Calculated properties

r2SCAN+U and HSE06 gives Ca2AlVO5 in Cm (remark: signs depend on the cell's orientation) a piezoelectric strain coefficient (d31) of -0.6 pC/N, a piezoelectric strain coefficient (d32) of 2.4 pC/N, a piezoelectric strain coefficient (d33) of -0.5 pC/N and a piezoelectric strain coefficient (d35) of 3.1 pC/N.
DFT (r2SCAN) gives K2NdP5O15 in Cc (remark: signs depend on the cell's orientation) a piezoelectric strain coefficient (d31) of -1.6 pC/N, a piezoelectric strain coefficient (d32) of 2.1 pC/N, a piezoelectric strain coefficient (d33) of 0.5 pC/N and a piezoelectric strain coefficient (d35) of 1.0 pC/N.
r2SCAN+rVV10 and r2SCAN predicts that BaP (barium phosphide) in P-62m (remark: signs depend on the cell's orientation) has a piezoelectric strain coefficient (d11) of -3.6 pC/N.
DFT (r2SCAN) gives YBO2Se in Cmc21 (remark: signs depend on the cell's orientation) a piezoelectric strain coefficient (d15) of -0.1 pC/N, a piezoelectric strain coefficient (d24) of 0.4 pC/N, a piezoelectric strain coefficient (d31) of 0.5 pC/N, a piezoelectric strain coefficient (d32) of -0.4 pC/N and a piezoelectric strain coefficient (d33) of -0.8 pC/N.
r2SCAN+U and HSE06 predicts that MgGaVO4 (magnesium gallium vanadium oxide) in P4_122 (remark: signs depend on the cell's orientation) has a piezoelectric strain coefficient (d14) of 0.1 pC/N.
DFT (r2SCAN) predicts that BiVO4 (bismuth vanadium oxide) in C2 (remark: signs depend on the cell's orientation) has a piezoelectric strain coefficient (d34) of 57.4 pC/N and a piezoelectric strain coefficient (d36) of -5.3 pC/N.
r2SCAN+rVV10 and r2SCAN gives BiS2 (bismuth sulfide) in P2_1 (remark: signs depend on the cell's orientation) a piezoelectric strain coefficient (d34) of 1.0 pC/N and a piezoelectric strain coefficient (d36) of -0.1 pC/N.
DFT (r2SCAN) predicts that NaZn(CO3)(OH) in Pc (remark: signs depend on the cell's orientation) has a piezoelectric strain coefficient (d11) of 0.8 pC/N, a piezoelectric strain coefficient (d12) of 6.1 pC/N, a piezoelectric strain coefficient (d13) of -6.6 pC/N, a piezoelectric strain coefficient (d15) of 10.1 pC/N, a piezoelectric strain coefficient (d24) of -10.5 pC/N and a piezoelectric strain coefficient (d26) of 15.2 pC/N.